Calculated properties

Crystal & Space group & Method & Result \\
\hline
tetragonal Cd5TeS4 & I-4 & r2SCAN & volume of the conventional unit cell (20 atoms) 542.0 Å³; volume per atom 27.10 Å³ \\
rhombohedral NaCaCdInBr6 & R3 & r²SCANh & unit cell volume (hexagonal axes) 960.2 Å³; number of atoms in the cell 30 \\